Computed values

compound  space group  case  method  remark  result
α-VIr  -  -  MS1  doubtful: it includes the strain energy of another functional's geometry  formation energy from the elements -0.6 eV per atom
Fm-3m Al(110)/R-3c AlF3(10-14) Schottky contact  -  -  r²SCAN+rVV10 with HSE06 band edges  this method failed a lab check: a barrier's change between two metals on one substrate  Schottky barrier to the conduction band 2.75 eV; Schottky barrier to the valence band 8.00 eV
IrBrCl6  C2/c  -  HSE06  -  theoretical minimum vertical gap between the valence and conduction bands 0.95 eV
LaAgOTe  P4/nmm  vanadium substituting for La, in the growth that favours it most  r²SCAN with HSE06 band edges  further charges may be stable  formation energy in the +2 charge state with the Fermi level at the valence band maximum 2.44 eV; formation energy in the 0 charge state with the Fermi level at the valence band maximum 1.51 eV; formation energy in the -1 charge state with the Fermi level at the valence band maximum 2.42 eV; formation energy in the -2 charge state with the Fermi level at the valence band maximum 4.45 eV
Ca3As2P  P-62m  electrons as charge carriers  HSE06 + SOC  -  thermopower S with 1e+18 carriers/cm³ at room temperature -444 uV/K; thermopower S with 1e+19 carriers/cm³ at room temperature -253 uV/K; thermopower S with 1e+20 carriers/cm³ at room temperature -106 uV/K; thermopower S with 1e+21 carriers/cm³ at room temperature -26 uV/K
P-4m2 HgCdTe2(100) [zincblende (110)] on P2/c MgWO4(11-1), fit 4  -  -  r²SCAN+rVV10 with HSE06 band edges  -  hole barrier from HgCdTe2 into MgWO4 3.73 eV; electron barrier from MgWO4 into HgCdTe2 -0.649 eV
Pnnm NiSb2(010) on a P-1 Nb2Se9(010) substrate  -  -  r²SCAN+rVV10  -  closest atomic contact across the interface 2.32 Å; potential step due to the interface dipole -0.422 eV
SrCa3Po4  Pm-3m  +1.5% biaxial strain in the (110) plane, other dimensions held  r²SCAN  -  electron effective mass m* 0.37 m_0